Simulation summary

At the r2SCAN+rVV10 level, Zn8MgAs2Se4S2 in Imm2 shows a total magnetic moment of 0.00 μB per formula unit.
At the DFT-r2SCAN level, tetragonal calcium tungsten oxide shows a total magnetic moment of 0.00 μB per formula unit.
According to DFT-PBE, CrBiKO3 in Imm2 (remark: another spin order may be lower) has a total magnetic moment of 2.88 μB per formula unit.
According to DFT-PBEsol, Fe3B4 in Immm (remark: other calculations of this phase find no net moment) has a total magnetic moment of 3.46 μB per formula unit.